Calculated properties

compound  symmetry  theory  E_ads^RPA(CO) [eV]
Ni5Ir (310)  C2/m, No. 12  RPA, on RPBE's structures  -1.76